We ran SevenNet-0 (machine-learned potential) on Sr8RuIr3 intermetallic (space group Pm-3m) and found that its unit cell volume is 393.4 Å³ and its number of atoms in the cell is 12.